Computed values

Task: estimate the r2SCAN result for BaCa₃Ti₂O₉ in Pmc2₁.
Answer: unit cell volume (Z = 2) 387.9 Å³ and volume per atom 12.93 Å³

Task: estimate the r2SCAN result for Cu₄Sc₃Si₂ in P6̄2m.
Answer: cell volume V 138.6 Å³, number of atoms in the cell 9 and volume per atom 15.40 Å³

Q: What does r2SCAN give for FeZr₂ in Cmcm (remark: doubtful)?
A: The unit-cell volume is 227.4 Å³ and the number of formula units Z is 4.

Task: estimate the MACE-MPA-0 (machine-learned potential) result for Ti4MnCo in Cmmm.
Answer: unit cell volume 171.7 Å³, number of formula units Z 2 and volume per atom 14.31 Å³

Task: estimate the r2SCAN result for AlPtLaSi₂ in I4mm.
Answer: unit-cell volume 190.7 Å³ and number of atoms in the cell 10

Task: estimate the r2SCAN+rVV10 result for Cs2NbBrCl6 in P-1.
Answer: unit cell volume (Z = 1) 332.1 Å³ and volume per atom 33.21 Å³

Q: What does HSE06+D3 give for Bi₂Te₂Se in R3̄m?
A: The cell volume (hexagonal axes) is 458.1 Å³, the number of atoms in the cell is 15 and the volume per atom is 30.54 Å³.

Q: What does r2SCAN+D4 give for In₂BiSbTe₆ in Pm?
A: The unit-cell volume is 330.3 Å³ and the number of formula units Z is 1.

Q: What does PBEsol give for Cd₆S₃Se₂Te in R3m?
A: The unit cell volume (hexagonal axes, Z = 3) is 982.3 Å³.

Task: estimate the r2SCAN+SOC result for SnCdCu₂SeTe₃ in Cm.
Answer: conventional cell volume (Z = 2) 460.4 Å³

Q: What does r2SCAN+rVV10 give for C₁₀H₁₆N₄O₂ in P1̄?
A: The unit cell volume (64 atoms) is 510.1 Å³ and the volume per atom is 7.970 Å³.

Task: estimate the r2SCAN result for Y₄SiPTeSe in P2/m.
Answer: unit cell volume 203.8 Å³ and number of atoms in the cell 8

Q: What does optB88-vdW give for HfTeS₄ in C2/m?
A: The unit cell volume (Z = 2) is 285.2 Å³.

Q: What does r2SCAN give for Si₃CGe₂ in Cm?
A: The unit cell volume is 410.8 Å³, the number of formula units Z is 4 and the volume per atom is 17.12 Å³.

Q: What does PET-OMat-S+D3(BJ) (machine-learned potential) give for orthorhombic lutetium chromite (remark: not the ground state)?
A: The unit cell volume is 215.0 Å³, the number of atoms in the cell is 20 and the volume per atom is 10.75 Å³.

Task: estimate the PBEsol result for La₂AsTe in Pmmn.
Answer: unit-cell volume (Z = 2) 244.6 Å³ and volume per atom 30.57 Å³

Task: estimate the r2SCAN result for beta-lithium aluminide.
Answer: unit cell volume 255.2 Å³, number of atoms in the cell 16 and volume per atom 15.95 Å³

Q: What does PBEsol give for Au₂MoNb₂ in I4/mmm?
A: The volume of the unit cell (10 atoms) is 167.4 Å³.

Q: What does r2SCAN give for AlRhLa in Pbcm?
A: The conventional cell volume (Z = 4) is 257.0 Å³.

Q: What does r2SCAN+D3 give for tetragonal cadmium diphosphide?
A: The cell volume V (Z = 8) is 551.3 Å³.

Task: estimate the PET-OMat-S (machine-learned potential) result for ScYN₂ in Cm.
Answer: unit cell volume (Z = 6) 316.0 Å³

Q: What does PBEsol give for K₂H₂S in I4/mmm?
A: The unit cell volume (10 atoms) is 196.1 Å³.

Task: estimate the r2SCAN result for Ni₂Ti₂GeSb in I4̄2d.
Answer: volume of the unit cell (Z = 4) 384.2 Å³

Task: estimate the HSE06 result for Sr2HfZrO6 in I4/m.
Answer: conventional cell volume (20 atoms) 275.2 Å³

Task: estimate the PBE result for Ni₂PtCo in P4mm.
Answer: unit-cell volume (4 atoms) 49.00 Å³

Q: What does rev-vdW-DF2 give for ordered Cs₀.₅Li₀.₅Cl in P4/nmm?
A: The unit cell volume (8 atoms) is 225.9 Å³.

Task: estimate the PET-OMat-S (machine-learned potential) result for SnZrO₄ in Pnc2.
Answer: unit cell volume (Z = 2) 150.9 Å³

Q: What does PET-MAD-S 1.6+D3(BJ) (machine-learned potential) give for CS2 in Pnma?
A: The volume of the conventional unit cell (12 atoms) is 305.3 Å³ and the volume per atom is 25.44 Å³.

Q: What does r2SCAN give for Sr2ZnS3 in Pnma?
A: The cell volume (24 atoms) is 567.6 Å³.

Task: estimate the rev-vdW-DF2 result for AlAsNP in P3m1.
Answer: volume of the conventional unit cell (4 atoms) 72.58 Å³

Task: estimate the HSE06 result for ZnAg₂SiO₄ in I4̄.
Answer: unit cell volume (16 atoms) 209.5 Å³

Q: What does PBEsol give for HgF₂ (mercury difluoride) in Pnma?
A: The cell volume (12 atoms) is 156.3 Å³.